DFT results

At the r2SCAN level, Ca2LaTaO6 (R3) shows a unit cell volume (hexagonal axes, Z = 3) of 418.5 Å³.
According to PBE, InSb3Se2Te4 (Cm) has a unit cell volume (20 atoms) of 652.0 Å³ and a volume per atom of 32.60 Å³.
At the HSE06 level, V2Pd3 (P2_1/m) shows a unit cell volume (Z = 2) of 140.0 Å³.
According to r2SCAN, AgZrSe2 (P-3m1) has a unit cell volume of 86.77 Å³ and a number of formula units Z of 1.
At the r2SCAN0 level, monoclinic lithium zirconate (C2/c) shows a unit cell volume (Z = 4) of 239.3 Å³.
According to rVV10, Ga4Se3S (Pmc21) has a unit cell volume (16 atoms) of 398.7 Å³.
According to PBEsol, Sc4Cu4Al4In3Sn (Immm) has a unit cell volume (32 atoms) of 557.2 Å³ and a volume per atom of 17.41 Å³.
According to r2SCAN+rVV10, RbMoF6 (R-3) has a unit cell volume (hexagonal axes) of 363.6 Å³ and a number of formula units Z of 3.
According to PBEsol, YNbIr2Sb2 (Pmn2_1) has a unit cell volume (Z = 2) of 252.7 Å³.
According to HSE06, TiZr4In (P2/m) has a unit cell volume (Z = 1) of 131.0 Å³.
At the MACE-MPA-0 (machine-learned potential) level, CaPbSn2O6 (P4/mmm) shows a unit cell volume of 136.6 Å³, a number of formula units Z of 1 and a volume per atom of 13.66 Å³.
At the r2SCAN level, theta-Al2Cu shows a unit cell volume (Z = 4) of 172.5 Å³ and a volume per atom of 14.38 Å³.
According to r2SCAN, WMo2O6 (P4_2/mnm) has a unit cell volume (Z = 2) of 200.0 Å³.
At the HSE06 level, ScTiAuGa (P4mm) shows a unit cell volume (Z = 1) of 70.04 Å³.
At the SOGGA level, Fr5Br2I3 (C2/m) shows a unit cell volume of 1087 Å³ and a number of formula units Z of 2.
According to r2SCANh, Rb4YBi(IO3)10 (C2) has a unit cell volume of 1578 Å³ and a number of atoms in the cell of 92.
At the optPBE-vdW level, InSb4Se7 (P-3m1) shows a unit cell volume of 338.5 Å³ and a number of atoms in the cell of 12.
At the PBEsol level, L12 ScIr3 (Pm-3m) shows a unit cell volume of 59.11 Å³ and a number of atoms in the cell of 4.
According to r2SCAN, Ti2NiPd5 (I4/mmm) has a unit cell volume (16 atoms) of 228.8 Å³.
According to HSE06+D3, tin monosulfide (Pnma) has a unit cell volume (8 atoms) of 185.5 Å³.
At the AM05 level, BaSnCl4 (P4/mmm) shows a unit cell volume (Z = 1) of 178.7 Å³.
At the MACE-MPA-0 (machine-learned potential) level, TiZr3Co4 (Pmmm) shows a unit cell volume (8 atoms) of 124.1 Å³.
At the r2SCAN level, Pt4AlGe3 (Pm) shows a unit cell volume (8 atoms) of 129.2 Å³.
At the SevenNet-l3i5 (machine-learned potential) level, RbMnBr3 (P63/mmc) (remark: not the ground state) shows a unit cell volume (Z = 2) of 332.3 Å³.